monoclinic zirconia (#14), Ga_Zr–Sc_Zr pair by HSE06 (remark: the host may rearrange around Ga_Zr–Sc_Zr(0)) → E(0/2-) - E_VBM 1.53 eV, E_CBM - E(0/2-) 3.68 eV
Mg6TiO8 (#225), Al_Ti by r²SCAN with HSE06 band edges (remark: further charges may be stable) → E(0/-) - E_VBM 1.50 eV, E_CBM - E(0/-) 3.96 eV